Computed values

- orthorhombic ScZr₃Ir₄ [Pmmm]: DFT (r2SCAN) energy above the ground-state hull 87 meV/atom, cohesive energy 7.12 eV atom⁻¹, DOS(EF) 0.74 per eV per atom, γ_band 13.92 mJ/(mol K²), theoretical density 12.92 g/cc, heat of formation with spin-orbit effects included -0.910 eV atom⁻¹
- orthorhombic Zr₃Ir₂PdZn₂Al [Amm2]: DFT (r2SCAN) energy above the ground-state hull 9 meV/atom, cohesive energy 5.47 eV atom⁻¹, DOS(EF) 0.67 per eV per atom, γ_band 14.13 mJ/(mol K²), theoretical density 9.92 g/cc, heat of formation with spin-orbit effects included -0.807 eV atom⁻¹
- tetragonal La₂ZrPd₃Ge₄ [P4̄m2]: DFT (r2SCAN) energy above the ground-state hull 73 meV/atom, cohesive energy 5.02 eV atom⁻¹, DOS(EF) 0.45 per eV per atom, γ_band 10.6 mJ/(mol K²), theoretical density 7.93 g/cc
- monoclinic Ba₄AgI₂Br [P2/m]: r2SCAN+rVV10 energy above the ground-state hull 35 meV/atom, cohesive energy 3.37 eV atom⁻¹, DOS(EF) 0.51 per eV per atom, γ_band 9.60 mJ/(mol K²), theoretical density 5.07 g/cc, heat of formation with spin-orbit effects included -1.304 eV atom⁻¹
- monoclinic Mg₂BN₂Br [C2/c]: DFT (r2SCAN) lattice vibrational entropy at 50 K 11.4 J/(mol K), lattice vibrational entropy at 100 K 36.6 J/(mol K), lattice vibrational entropy at 200 K 84.6 J/(mol K), lattice vibrational entropy at 298 K 124.2 J/(mol K), lattice vibrational entropy at 600 K 208.8 J/(mol K), lattice vibrational entropy at 1000 K 279.0 J/(mol K)
- tetragonal SrAl₂Sn₂ [I4/mmm]: DFT (r2SCAN) energy above the ground-state hull 93 meV/atom, cohesive energy 3.37 eV atom⁻¹, DOS(EF) 0.33 per eV per atom, γ_band 3.85 mJ/(mol K²), theoretical density 4.76 g/cc, heat of formation with spin-orbit effects included -0.270 eV atom⁻¹
- Sc6SnS4 [Cmcm]: DFT (r2SCAN) energy above the ground-state hull 12 meV/atom, cohesive energy 5.28 eV atom⁻¹, DOS(EF) 0.53 per eV per atom, γ_band 13.8 mJ/(mol K²), theoretical density 4.01 g/cc, heat of formation with spin-orbit effects included -1.717 eV atom⁻¹
- La5Pd2Bi [I4/mcm]: DFT (r2SCAN) energy above the ground-state hull 42 meV/atom, cohesive energy 4.50 eV atom⁻¹, DOS(EF) 0.92 per eV per atom, γ_band 17.28 mJ/(mol K²), theoretical density 7.60 g/cc, heat of formation with spin-orbit effects included -0.724 eV atom⁻¹
- orthorhombic Mg₆Ga₅Al [Immm]: DFT (r2SCAN) energy above the ground-state hull 50 meV/atom, cohesive energy 2.44 eV atom⁻¹, DOS(EF) 0.31 per eV per atom, γ_band 8.9 mJ/(mol K²), theoretical density 3.91 g/cc
- tetragonal Pd₁₂SnBi₃ [P4/mmm]: DFT (r2SCAN) energy above the ground-state hull 21 meV/atom, cohesive energy 3.99 eV atom⁻¹, DOS(EF) 0.69 per eV per atom, γ_band 25.9 mJ/(mol K²), theoretical density 12.39 g/cc, heat of formation with spin-orbit effects included -0.243 eV atom⁻¹
- cubic YCu₄Sn [F4̄3m]: DFT (r2SCAN) energy above the ground-state hull 142 meV/atom, cohesive energy 4.02 eV atom⁻¹, DOS(EF) 0.58 per eV per atom, γ_band 8.16 mJ/(mol K²), theoretical density 8.15 g/cc, heat of formation with spin-orbit effects included -0.198 eV atom⁻¹
- orthorhombic Ca₂Rh₂AsP [Pmc2₁]: DFT (r2SCAN) energy above the ground-state hull 50 meV/atom, cohesive energy 4.62 eV atom⁻¹, DOS(EF) 0.66 per eV per atom, γ_band 9.36 mJ/(mol K²), theoretical density 5.41 g/cc
- YNbSi [I4/mmm]: PBEsol+DMFT Sommerfeld parameter γ 10.614 mJ/(mol K²)
- FePdPt4 [P4/mmm]: DFT (r2SCAN) energy above the ground-state hull 64 meV/atom, cohesive energy 5.41 eV atom⁻¹, DOS(EF) 1.06 per eV per atom, γ_band 15.00 mJ/(mol K²), theoretical density 17.65 g/cc, heat of formation with spin-orbit effects included -0.155 eV atom⁻¹
- rhombohedral Mg₂InSbO₆ [R3]: DFT (r2SCAN) lattice vibrational entropy at 50 K 6 J/(mol K), lattice vibrational entropy at 100 K 30 J/(mol K), lattice vibrational entropy at 200 K 99 J/(mol K), lattice vibrational entropy at 298 K 164 J/(mol K), lattice vibrational entropy at 600 K 312 J/(mol K), lattice vibrational entropy at 1000 K 433 J/(mol K)
- hexagonal CaPd₂Ga₃ [P6/mmm]: DFT (r2SCAN) energy above the ground-state hull 32 meV/atom, cohesive energy 3.81 eV atom⁻¹, DOS(EF) 0.47 per eV per atom, γ_band 6.72 mJ/(mol K²), theoretical density 7.23 g/cc